A neutral Zr-on-Pd antisite (site 5 of 5) in ZrPd14Au (P4/mmm) (32-atom cell) was studied in r2SCAN, where its N(E) within ~0.4 eV of EF equals 0.800 states/eV per atom.
Within PBEsol, orthorhombic RhRu15 (Amm2) is found to have a N(E) within ~0.4 eV of EF of 0.808 states/eV per atom.
A neutral missing Ta atom (site 2 of 2) in tetragonal Ta3HfC4 (I4/mmm) (32-atom cell) was studied in HSEsol, where its N(E) within ~0.4 eV of EF equals 0.194 states/eV per atom.
tetragonal VScNO (P4/mmm) was studied in TPSS, where its N(E) within ~0.4 eV of EF equals 0.345 states/eV per atom and its maximum atom-resolved spin moment equals 2.132 μB.
Within HISS, a neutral Al-on-Y antisite defect in rhombohedral Al2GaNi4Y (R-3m) (32-atom cell) (remark: doubtful: the average over energy may be far from the value at the Fermi level itself, and can even change the other way) is found to have a N(E) within ~0.4 eV of EF of 0.336 states/eV per atom.
Within WC, WRuB4 (P-6m2) is found to have a N(E) within ~0.4 eV of EF of 0.309 states/eV per atom.
Within vdW-DF3-opt1, W substituting for Hf in Hf6Zr2N (Fm-3m) (1 in 24) is found to have a N(E) within ~0.4 eV of EF of 1.095 states/eV per atom.
Neutral interstitial B in tetragonal Ni9TiSc2 (P4/mmm) (48-atom cell) was studied in PBEsol, where its N(E) within ~0.4 eV of EF equals 0.759 states/eV per atom.
A neutral missing Rh atom (site 3 of 3) in orthorhombic Al6PtRh5 (Cmmm) (36-atom cell) was studied in LAK, where its N(E) within ~0.4 eV of EF equals 0.293 states/eV per atom.
trigonal Ni9FeMn2 (P-3m1) was studied in LDA, where its N(E) within ~0.4 eV of EF equals 1.046 states/eV per atom, its degree of spin polarisation around EF equals -1.67 % and its maximum atom-resolved spin moment equals 3.159 μB.
Within MN15-L, trigonal Al3B3Sb4As2 (P3m1) (-0.8% biaxial strain in the (0001) plane) is found to have a N(E) within ~0.4 eV of EF of 0.098 states/eV per atom.
HfAg (P4/nmm) was studied in SCAN, where its N(E) within ~0.4 eV of EF equals 0.488 states/eV per atom.
A neutral missing Cu atom in cubic CuNi4Zr (F-43m) (24-atom cell) was studied in r2SCAN, where its N(E) within ~0.4 eV of EF equals 0.712 states/eV per atom.
Within r2SCAN, monoclinic Hg2Pb4Se2TeS3 (C2) (on the lattice of Cd4Hg2Se2TeS3) is found to have a N(E) within ~0.4 eV of EF of 0.229 states/eV per atom.
Within WC, a neutral native Bi interstitial in trigonal BiPtBaO6 (P312) (27-atom cell) is found to have a N(E) within ~0.4 eV of EF of 0.014 states/eV per atom.
Within TM, a neutral Mg interstitial in MgZr6Bi2 (P31m) (27-atom cell) is found to have a N(E) within ~0.4 eV of EF of 0.786 states/eV per atom.
A Hf-on-Sc substitution in rhombohedral Ru2BiScO6 (R3) (1 in 4) was studied in BEEF-vdW (remark: doubtful: the average over energy may be far from the value at the Fermi level itself, and can even change the other way), where its N(E) within ~0.4 eV of EF equals 0.610 states/eV per atom.
monoclinic Sb2As2Te3 (Pm) (at 3 GPa) was studied in r²SCAN+rVV10 (remark: doubtful: the k-mesh, or the interpolation on it, may be too coarse), where its N(E) within ~0.4 eV of EF equals 0.172 states/eV per atom.
A Ti-on-Ca substitution (20-fold site) in monoclinic GaNi2Ca (C2/m) (1 in 9) was studied in HSE06, where its N(E) within ~0.4 eV of EF equals 0.369 states/eV per atom, its degree of spin polarisation around EF equals 3.13 %, its total spin moment per cell equals 1.629 μB and its maximum atom-resolved spin moment equals 1.422 μB.
Within PBEsol+D3(BJ), Cu3AsSe4 (Fmm2) is found to have a N(E) within ~0.4 eV of EF of 0.417 states/eV per atom.
Within PBEsol, monoclinic HgPbSn4Se6 (C2/m) is found to have a N(E) within ~0.4 eV of EF of 0.274 states/eV per atom and a ΔE_mix vs. C2/m Sn5HgSe6 and C2/m Pb5HgSe6 of 2.815 meV atom⁻¹.
Within LDA, a neutral W-on-Se antisite defect (site 5 of 8) in triclinic MoWTa2Se8 (P1) (24-atom cell) is found to have a N(E) within ~0.4 eV of EF of 0.353 states/eV per atom.
Within r²SCAN+SOC, a neutral Pd vacancy (next to 2 Ge and 9 Pd) in Pd4Ge (Cmmm) (30-atom cell) is found to have a N(E) within ~0.4 eV of EF of 0.440 states/eV per atom.
Within r2SCAN, a Ta-on-vanadium substitution in hexagonal CrV2B6 (P6/mmm) (1 in 12) is found to have a N(E) within ~0.4 eV of EF of 0.373 states/eV per atom, a degree of spin polarisation around EF of 1.21 %, a total spin moment per cell of 9.515 μB and a maximum atom-resolved spin moment of 1.968 μB.